First-principles data

InGeSe in R-3m
functional: r2SCAN+rVV10
band centre from the valence band top (filled shells, Ge 4p): -3.31 eV
electrons per atom (filled shells, Se 4p): 4.5
band centre from the valence band top (filled shells, Se 4p): -3.15 eV

InPbCsSe3 in Cmcm
functional: r2SCAN+rVV10
band centre from the valence band top (filled shells, In 5s): -6.21 eV
electrons per atom (filled shells, In 5p): 1.6
electrons per atom (filled shells, Se 4p): 4.7
band centre from the valence band top (filled shells, Se 4p): -2.09 eV

Pa2LiK3S6 in C2/m
functional: r2SCAN+rVV10
band centre from the valence band top (filled shells, S 3p): -3.38 eV

TiAgTlBr6 in P312
functional: r2SCAN+rVV10
band centre from the valence band top (filled shells, Ti 3d): -3.27 eV
electrons per atom (filled shells, Br 4p): 5.4
band centre from the valence band top (filled shells, Br 4p): -2.62 eV

ZnCaTlBr5 in C2/c
functional: r2SCAN+rVV10
band centre from the valence band top (filled shells, Br 4p): -1.41 eV

YCsTe4 in P4/nbm
functional: r2SCAN+rVV10
band centre from the valence band top (filled shells, Te 5p): -3.01 eV

InSrKTe3 in Cmcm
functional: r2SCAN+rVV10
band centre from the valence band top (filled shells, Te 5s): -10.19 eV
electrons per atom (filled shells, Te 5p): 4.8
band centre from the valence band top (filled shells, Te 5p): -1.55 eV

NpCuAgCl6 in P-31c
functional: r2SCAN+U+rVV10
band centre from the valence band top (filled shells, Np 5f): -1.40 eV
electrons per atom (filled shells, Cl 3p): 5.4
band centre from the valence band top (filled shells, Cl 3p): -3.41 eV

SnMn2Tl3Cl9 in P-3m1
functional: r2SCAN+U+rVV10
band centre from the valence band top (filled shells, Sn 5s): -4.53 eV
electrons per atom (filled shells, Sn 5p): 1.3
electrons per atom (filled shells, Cl 3p): 5.5
band centre from the valence band top (filled shells, Cl 3p): -2.97 eV

Sb2TeI in R-3m
functional: r2SCAN+rVV10
band centre from the valence band top (filled shells, Te 5p): -3.34 eV
electrons per atom (filled shells, I 5p): 5.2
band centre from the valence band top (filled shells, I 5p): -3.24 eV

CsSnICl2 in P21/m
functional: r2SCAN+rVV10
band centre from the valence band top (filled shells, I 5p): -1.33 eV
electrons per atom (filled shells, Cl 3p): 5.5
band centre from the valence band top (filled shells, Cl 3p): -2.56 eV

Ga2CaAs2 in P2/m
functional: DFT-r2SCAN
band centre from the valence band top (filled shells, As 4p): -3.05 eV

NpSr2Cs3Se6 in C2/m
functional: r2SCAN+rVV10
band centre from the valence band top (filled shells, Se 4p): -1.27 eV